Simulation summary

compound	space group	theory	result
Sr2Mn3(HPO4)2(PO4)2	P21/c	r2SCAN+U	volume of the conventional unit cell (Z = 2) 650.7 Å³
Ni5Pd4Co2	C2/m, #12	PBEsol	unit-cell volume (Z = 2) 265.1 Å³
RhBr3	C2/m, #12	HSE06+D3	unit cell volume (16 atoms) 428.4 Å³
Zr8MoTc	P4/m	r2SCAN	unit cell volume 213.2 Å³; number of atoms in the cell 10
Ir3Re	P63/mmc, #194	PBE	unit cell volume (8 atoms) 116.2 Å³
Ge2SnS3	P-3m1, #164	WC	conventional cell volume (Z = 1) 123.0 Å³
Al2Ca3As4	C2/c, #15	r2SCAN	volume of the conventional unit cell (36 atoms) 870.8 Å³
SnPbK2O3	P21, #4	PBEsol	volume of the conventional unit cell (14 atoms) 305.3 Å³; volume per atom 21.81 Å³
CuYBaTe3	Cmcm, #63	HSE06	volume of the conventional unit cell 755.8 Å³; number of atoms in the cell 24
K2CuIn3Se6	C2/c	optB88-vdW	unit cell volume (96 atoms) 2853 Å³
AgTa3V2O13	Cm	r2SCAN+rVV10	unit cell volume (Z = 2) 571.5 Å³
Nb2Ti2C3N	I4/mmm, #139	PBEsol	unit-cell volume 166.1 Å³; number of formula units Z 2
Sn3PtSr3	Imm2, #44	r2SCAN	cell volume V (14 atoms) 450.8 Å³
AlInCaGe2	P3m1, #156	r2SCAN+SOC	conventional cell volume 116.8 Å³; number of atoms in the cell 5
Ga2CS	I-42d, #122	WC	conventional cell volume (16 atoms) 257.8 Å³
TaAs2	C2/m, #12	PBE	volume of the unit cell (12 atoms) 220.0 Å³
Fe2Al	P-3m1	HSE06	unit cell volume (3 atoms) 38.44 Å³
CdAg6Cl8	Fm-3m, #225	r2SCAN+rVV10	unit cell volume 1324 Å³; number of atoms in the cell 60
Al3GaN4	Pm, #6	PBEsol	unit cell volume 171.0 Å³; number of formula units Z 2
TaNb4N5	R-3m, #166	LDA	unit cell volume (hexagonal axes) 310.5 Å³; number of formula units Z 3
NbMg3SbO8	R3m, #160	OFR2	conventional cell volume (hexagonal axes) 462.1 Å³; number of atoms in the cell 39
GeBiSbTe4	R3m	rVV10	unit-cell volume (hexagonal axes, Z = 3) 702.8 Å³; volume per atom 33.47 Å³
AlCoRuTa	P4mm, #99	PET-OMat-S (machine-learned potential)	unit cell volume (Z = 1) 56.31 Å³; volume per atom 14.08 Å³
CaO3	Aea2, #41	r2SCAN+rVV10	unit cell volume (Z = 4) 189.8 Å³; volume per atom 11.86 Å³